DFT results

Crystal	Space group	Method	Result
PbUO2(SeO3)2	Pmc21	r2SCAN shifted to the HSE06 gap	refractive index at 589 nm (along a) 2.05; refractive index at 589 nm (along b) 1.91; refractive index at 589 nm (along c) 2.04
Ba4MnN4	P-1	r2SCAN shifted to the HSE06 gap	refractive index at 589 nm (at 38° from c) 2.24; refractive index at 589 nm (at 17° from a) 2.18; refractive index at 589 nm (at 19° from b) 2.93
In2PoSe2	I41md	r2SCAN+rVV10 shifted to the HSE06 gap	refractive index at 589 nm (across c) 3.00; refractive index at 589 nm (along c) 3.01
LiTi2Cl6	C2/m, No. 12	r2SCAN+U+rVV10 shifted to the HSE06 gap	refractive index at 589 nm (along b) 0.85; refractive index at 589 nm (at 24° from c) 1.87; refractive index at 589 nm (at 25° from a) 1.93
SrCaMn2O6	Cmmm, No. 65	r2SCAN+U shifted to the HSE06 gap	refractive index at 589 nm (along a) 2.93; refractive index at 589 nm (along b) 3.09; refractive index at 589 nm (along c) 2.94
K4La3PuTe8	R-3m	r2SCAN+rVV10 shifted to the HSE06 gap	refractive index at 589 nm (across c) 2.70; refractive index at 589 nm (along c) 2.41
CuRe2O8	P-1, No. 2	r2SCAN+rVV10 shifted to the HSE06 gap	refractive index at 589 nm (at 58° from a) 1.93; refractive index at 589 nm (at 35° from a) 1.95; refractive index at 589 nm (at 43° from c) 1.96
Cs2LiScBi2	Ibam, No. 72	r2SCAN+rVV10 shifted to the HSE06 gap	refractive index at 589 nm (along a) 3.42; refractive index at 589 nm (along b) 3.16; refractive index at 589 nm (along c) 3.47
Na5SiAs3	P21/c, No. 14	r2SCAN shifted to the HSE06 gap	refractive index at 589 nm (along b) 3.33; refractive index at 589 nm (at 26° from a) 3.41; refractive index at 589 nm (at 57° from c) 3.45
K3NdSm2S6	C2/m, No. 12	r2SCAN+rVV10 shifted to the HSE06 gap	refractive index at 589 nm (perpendicular to the ab plane) 2.18; refractive index at 589 nm (along a) 2.33; refractive index at 589 nm (along b) 2.33
RbCeSi2O6	C2/c, No. 15	r2SCAN+U shifted to the HSE06 gap	refractive index at 589 nm (at 29° from c) 1.63; refractive index at 589 nm (at 38° from a) 1.68; refractive index at 589 nm (along b) 1.68
MnSnSbO6	C2/c, No. 15	r2SCAN+U shifted to the HSE06 gap	refractive index at 589 nm (at 35° from c) 2.27; refractive index at 589 nm (along b) 2.28; refractive index at 589 nm (at 34° from a) 2.32